Calculated properties

1. ThScGe4 [Amm2], (001) surface: RPBE adsorption energy of intact N₂ (RPBE) -0.37 eV